compound, symmetry, system, functional, remark, result, experiment
Mg-Y-Co-Cu compound MgYCo2Cu2, "Imm2, no. 44", -, r2SCAN-L, -, volume 15 Å³ per atom, -
indium gallium zinc oxide (InGaZnO4), "P2/m, no. 10", "Sn replacing In adjacent to a Ga vacancy (Sn_In–V_Ga), ordered mixed crystal", PBE0, v_Ga can rearrange into a lower defect, binding energy (positive if they attract) (Sn_In(+1) + v_Ga(-3) → Sn_In–v_Ga(-2)) 1.04 eV, -
lithium aluminum boride (LiAlB14), "Imma, no. 74", -, r²SCAN, -, shear modulus 200 GPa; Young's modulus 450 GPa; Poisson ratio 0.13; density 2.51 g/cm³; hydrostatic bulk modulus 199 GPa; universal anisotropy index 0.20, "density = 2.46 g/cm³ (orthorhombic, 300 K)"
MgLa on β-Ga2O3(100), -, -, r2SCAN with HSE06 band edges, this method failed its lab check, electron barrier 0.08 eV; hole barrier 4.10 eV, -
scandium hafnium platinum germanide (Sc2HfPt3Ge3), "Amm2, no. 38", -, r²SCAN, -, mean interband ε2 from 800 to 2500 nm 20, -
SrBr2, Pnma, electrons, HSE06 + SOC, -, highest power factor over relaxation time (300 K) 2.7 ×10¹⁰ W/(m K² s), -
Rb3LiCr2O8, P-3m1, -, HSE, -, theoretical least direct gap 4.47 eV; theoretical band gap with spin-orbit coupling 4.47 eV, -
PrCr2Si2C, "P4/mmm, no. 123", -, r²SCAN, 4f moments left out, net moment 0.0 μB per atom, -
manganese iron carbide (Mn3Fe9C4), "P1, no. 1", -, r²SCAN, -, energy of formation 0.1 eV per atom, -
(NO2)8TaSb7F48, Immm, -, optB86b-vdW, -, density 3.48 g/cm³; energy above competing phases -8 meV/atom, -
ordered Sn0.75Ge0.25S0.25Se1.75, "Cm, no. 8", "free-standing 2D crystal, 1 layer thick", r²SCAN, -, surface ionization energy 6.2 eV, -
TlSbP2S6, "P21, no. 4", -, r2SCAN+rVV10, -, elastic constant (C11) 39.5 GPa; elastic constant (C12) 15.3 GPa; elastic constant (C13) 16.3 GPa; elastic constant (C22) 24.4 GPa; elastic constant (C23) 18.4 GPa; elastic constant (C33) 35.2 GPa, -